Computed values

According to DFT (r2SCAN), trigonal TlCu3Se2 (space group P-3m1, trigonal) has a magnetic moment per atom of 0.00 μB per atom.

According to r2SCAN+U, orthorhombic Cs2AgNiF6 (space group Cmmm, orthorhombic) has a magnetic moment per atom of 0.00 μB per atom.